Computed values

r²SCAN run on intermetallic YNiPb in Pnma finished: magnetic moment = 0.00 μB/formula unit
mBJ run on sodium chromium hydride Na3CrH6 in C2/m (remark: another spin order may be lower) finished: net magnetic moment = 3.0 μB/formula unit
r²SCAN run on cesium rubidium manganese fluoride Cs2RbMn2F9 in P63/mmc (remark: another spin order may be lower) finished: magnetic moment = 7.99 μB per formula unit
r2SCAN+U run on MnCrGeF6 in Cc finished: magnetic moment = 0.00 μB per formula unit
r2SCAN+U run on La3BiFe4O12 in R3 finished: total spin moment = 0.00 μB/formula unit
r2SCAN+rVV10 run on aluminum americium bromide Al2AmBr8 in P2/c finished: magnetic moment = 7.00 μB/formula unit
HSE12 run on manganese tin tantalum oxide MnSn2TaO8 in Immm (remark: another spin order may be lower) finished: magnetic moment = 4.00 μB per formula unit
r2SCAN+rVV10 run on potassium bismuth telluride KBiTe2 in R-3m finished: net moment = 0.00 μB per formula unit
r²SCAN run on thallium strontium oxide Tl2SrO2 in P-3m1 finished: net moment = 0.00 μB per formula unit
HSE run on CaAl2O4 in P21/m finished: magnetic moment = 0.00 μB per formula unit
r2SCAN+SOC run on samarium nitride in Fm-3m (remark: other calculations of this phase find no net moment) finished: net magnetic moment = 5.0 μB/formula unit
EV93 run on intermetallic MnPt4Ni5 in P4/m (remark: another spin order may be lower) finished: total spin moment = 8.58 μB per formula unit
HSE run on TlAlSiS4 in I222 finished: net magnetic moment = 0.00 μB per formula unit
r²SCAN run on cobalt tantalum selenide CoTa3Se6 in P6322 finished: total spin moment = 0.00 μB/formula unit
r2SCAN+U+rVV10 run on thallium vanadium chloride TlV2Cl8 in C2/m finished: magnetic moment = 3.00 μB/formula unit
HSE run on Zn2ThSiN4 in I-42m finished: magnetic moment = 0.00 μB per formula unit
GGA-PBE run on spinel iron indium sulfide (remark: other calculations of this phase find no net moment) finished: net moment per formula unit = 4.00 μB
r²SCAN run on yttrium ruthenium oxide Y3RuO in Pnma finished: net magnetic moment = 0.00 μB/formula unit
optB86b-vdW run on Tl2Ca(CO3)2 in R-3m finished: magnetic moment = 0.00 μB per formula unit
r²SCAN run on intermetallic Hf3TiZn2 in P4/mmm finished: total magnetic moment = 0.00 μB per formula unit
r2SCAN+U run on barium manganese tantalum oxide Ba2MnTaO6 in I4/mmm finished: magnetic moment per formula unit = 0.00 μB
r2SCAN+D4 run on Ga2S3 in R-3m finished: magnetic moment = 0.00 μB per formula unit
r²SCAN run on Ce2BiCuS5 in Pnma finished: net magnetic moment = 2.00 μB per formula unit
r2SCAN+U run on calcium nickel manganese oxide CaNiMnO5 in P-1 finished: net magnetic moment = 0.00 μB per formula unit